Calculated properties

formula	space group	functional	result	measured
CaNi3B2	P6422	r2SCAN	atomic volume 10.7 Å³ per atom	-
FeZrSc$_2$	Cmcm	LDA	ΔH$_f$ -0.13 eV atom⁻¹	-
RhFe$_2$Si	R-3m	r2SCAN	E$_{AFM}$ − E$_{FM}$ at the same geometry 68.0 meV per magnetic atom; Δ(E_↑↓ − E_↑↑) per 1% increase in cell volume -0.66 meV per magnetic atom; ratio of local moment magnitudes in the ferromagnetic state to those in the antiferromagnetic state 1.03; (V_↑↑ − V_↑↓)/V_↑↓ -0.21 %	-
ZnAgLiS$_2$	P2/m	r2SCAN, of the electrons alone, at long wavelengths	linear birefringence 0.165; optical refractive index 2.531	-
GaSbO4	P-421m	HSE06	theoretical direct gap E$_g$^dir 3.09 eV	-
β-In$_2$Se$_3$	R-3m	HSE06	theoretical direct gap E$_g$^dir 0.88 eV	smallest direct gap 1.16 eV (β, in the basal plane, 300 K, optical absorption)
LaCmBr6	R3	r2SCAN+rVV10	density ρ 4.76 g/cm3; energy relative to the most stable decomposition products 89 meV per atom; cohesive energy per atom 4.25 eV atom⁻¹	-
CrLaOSe$_2$	Pnma	r2SCAN	ΔH$_f$ -2.17 eV atom⁻¹	-